Simulation summary

formula; space group; theory; Fermi velocity [10⁵ m/s]
Pd5RbSb3; Cmcm, orthorhombic; r2SCAN; 4.24